DFT results

Crystal & Space group & Case & Functional & Remark & Result \\
\hline
orthorhombic Ru1 Te3 Y4 & Cmmm & - & r2SCAN+rVV10 & - & calculated fundamental gap including spin–orbit effects 0.00 eV \\
monoclinic Ni1 O6 Pb1 Tl2 & C2 & - & SOGGA11 & - & density of states within about 0.4 eV of the Fermi energy 0.566 states/eV per atom \\
cubic Ba1 Se3 Zr1 & Pm$\bar{3}$m & - & r2SCAN+rVV10 & - & V/N 28.7 A^3/atom \\
Si3N4 & - & Fe migration by the interstitial mechanism, β-phase, charge +1, unpaired electrons: 3 & r2SCAN & this method missed its lab check & activation energy for migration along [0 0 1] 0.54 eV \\
PdCrF6 & P-1 & - & Boltzmann equation in the hybrid HSE06 & without scattering by spins & HSE06 Boltzmann-transport lattice thermal conductivity anisotropy (highest/lowest direction) at 300 K 1.67; lattice contribution to the thermal conductivity at 300 K, minimized over direction (Boltzmann equation, HSE06 hybrid functional) 7.10 W m⁻¹ K⁻¹; κ$_{l}$,avg (HSE06, T = 300 K) 9.4 W m⁻¹ K⁻¹ \\
MgB$_{4}$(001) covered by RuAs$_{2}$(010) & - & - & r2SCAN+rVV10 & - & work of interfacial separation 2.16 J/m2; shortest distance across the interface 2.08 Å; dipole potential step across the interface 0.74 eV \\
WO3N2H4 & P3221 & - & r2SCAN+U+rVV10 & - & formation energy per atom -1.00 eV per atom \\
tetragonal Ag1 Ba2 O6 Te1(112) slab & I4/m & - & r2SCAN & - & specific surface energy 0.79 J/m2 \\